Simulation summary

## Sr2OsH6 (Fm-3m)
r²SCAN results
volume: 12 Å³/atom

## AsBi2Lu4P (P2/m, #10)
r2SCAN+SOC results
volume: 25 Å³/atom

## TeTi2 (I4/mmm, #139)
r²SCAN results
volume: 18 Å³/atom

## BaMnFe4O8 (P-31m)
r2SCAN+U results
volume: 13 Å³/atom

## InSc5SnZr (Amm2, #38)
HSE06 results
volume: 23 Å³/atom

## Ca2S3Y (P-3m1, #164), uniaxial [0001] strain of +1.5%
mBEEF results
volume: 23 Å³/atom

## Sc0.7In1.3Si2O7 (C2/m), random alloy
r²SCAN results
volume: 12 Å³/atom

## Co6LaSi4 (P-6m2, #187)
r²SCAN results
volume: 13 Å³/atom

## AsCaCuF (P4/nmm, #129), uniaxial [100] strain of -0.5%
PBEsol results
volume: 16 Å³/atom

## Be3CuSe2Te2 (C2, #5)
PET-MAD-S 1.6 (machine-learned potential) results
volume: 20 Å³/atom

## Cu4Ni3Zn (C2/m, #12)
r²SCAN results
volume: 11 Å³/atom

## FeNiP (Pnma)
r²SCAN results
volume: 11 Å³/atom

## NbS8WZr2 (P3m1, #156)
GFN1-xTB (tight binding) results
remark: doubtful: it relaxed to a cell whose proportions differ from the given one's by over 8%
volume: 19 Å³/atom

## CaCr2La2O12Ti2 (C2, #5)
r2SCAN+U results
volume: 12 Å³/atom

## C6H2Ga2Cl2O4 (P-1, #2)
r2SCAN+D3(BJ) results
volume: 13 Å³/atom

## Pt9TiY2 (P4/mmm, #123)
r²SCAN results
volume: 16 Å³/atom